Compound	Symmetry	Theory	Result
trigonal Ca3Cu2Be2P4	P-3m1	HSE06	total magnetic moment 0.00 μB per formula unit
K2Pd2UTe4	C2/m	r2SCAN+rVV10	magnetic moment 0.26 μB per formula unit